orthorhombic BaPb2Te2Se (Immm) / PET-OMat-S (machine-learned potential) (remark: without LO-TO splitting) / top zone-centre optical mode 119 cm^-1
Fe4RhAl5 (Pmmm) / r²SCAN / 3d-projected electron count per Fe site in the occupied bands 6.9 / barycentre of the filled part of the Fe 3d band referenced to the Fermi energy -2.45 eV / 4d-projected electron count per Rh site in the occupied bands 8.5 / barycentre of the filled part of the Rh 4d band referenced to the Fermi energy -3.24 eV / 3p-projected electron count per Al site in the occupied bands 2.3 / barycentre of the filled part of the Al 3p band referenced to the Fermi energy -4.25 eV
orthorhombic Y2Mn2O5 (Pbam) / r²SCAN+U / maximum local moment m_max 4.25 Bohr magnetons / μ_0M_s 0.00 T / lowest energy among non-FM spin configurations, referenced to FM -24 meV per magnetic atom
trigonal ZrTi2Te6 (P-31m) / PBEsol+DMFT / max. long-lived d moment (PM state) 0.120 Bohr magnetons / highest instantaneous on-site magnetic moment of the d electrons 1.532 Bohr magnetons / quasiparticle mass renormalisation 1.117